Within r2SCAN+rVV10 shifted to the HSE06 gap, Bi2 Cs3 Sc1 (space group Ibam) is found to have a refractive index at long wavelengths of 2.63, an electronic permittivity of 6.94, a refractive index at 589 nm of 3.52, a birefringence at long wavelengths of 0.204, a birefringence at 589 nm of 0.543 and an onset of direct absorption at 1 per μm of 1.44 eV. Within PET-OMat-S (machine-learned potential), a neutral Mo antisite on the Se site (Mo_Se) (next to 4 Mo) in Chevrel-phase YMo6Se8 (30-atom supercell, elemental reference states) is found to have a formation energy of 4.74 eV. Fe2CuGe2 deposited on AlAs(110) was studied in r2SCAN with HSE06 band edges (remark: this method failed its lab check), where its electron barrier equals 0.66 eV and its hole barrier equals 1.33 eV. Co1 Cu2 Pt9 (space group P4/mmm) was studied in r2SCAN, where its volume equals 14.4 Å³ per atom.